Calculated properties

PBEsol gives Co3Ag4Cu intermetallic [#10] (+1.5% (001) biaxial strain) a longest distance from Co to its first shell of neighbours of 2.862 Å and a strain normal to the (001) plane of -1.208 %.